rhombohedral HfS<sub>2</sub> in R-3m, temperature: 600, doping: 21 | r²SCAN's bands with HSE06's correction to the gap (with spin-orbit coupling) | calculated band gap with spin-orbit coupling, negative for an overlap 1.77 eV
rhombohedral LaAlH<sub>6</sub> in R-3m, temperature: 600, doping: 21 | r²SCAN's bands with HSE06's correction to the gap (with spin-orbit coupling) | calculated band gap with spin-orbit coupling, negative for an overlap 3.38 eV